DFT results

compound; symmetry; case; method; remark; surface energy [J/m²]; lab value
Li2Ce4N4Se3; R-3m; (0001) surface; r²SCAN+rVV10; -; 0.45; -
CdZrMo2S6; P63/m; (0001) surface, another cut; DFT (r2SCAN); may be polar; 0.48; -
trigonal GeSi2C2Sn(11-20) slab; P3m1; 5.3 Å thick; PET-OMat-S (machine-learned potential); -; 0.93; -
cubic Ag(111) slab; Fm-3m; 9.6 Å thick; DFT (PBE); -; 0.76; Ag (Fm-3m): mean surface energy = 1.14 J/m²
cubic Rb2OsBr6(111) slab; Fm-3m; 17.9 Å thick; WC; doubtful: it includes the strain energy of another functional's geometry; 0.11; -
NiPt2Zn; P4/mmm; (111) surface; DFT (PBE); -; 1.42; -
tetragonal LaAlGe(110) slab; I4_1md; 6.2 Å thick; DFT (PBEsol); -; 1.14; -
tetragonal MoGeSi(110) slab; I4mm; 4.6 Å thick; optB88-vdW; doubtful: it includes the strain energy of another functional's geometry; 1.87; -
tetragonal Ba5Si3(112) slab; I4/mcm; same orientation, cut at a different position; DFT (PBE); -; 0.45; -
GaVC2; R3m; (11-20) surface, 8.2 Å film; DFT-LDA; doubtful: it includes the strain energy of another functional's geometry; 2.18; -
rhombohedral Na2TaNbO6(11-20) slab; R-3; 5.5 Å thick; DFT (PBE); -; 0.69; -
rhombohedral In2Ga2P3As(11-20) slab; R3m; 8.2 Å thick; DFT (PBE); -; 0.50; -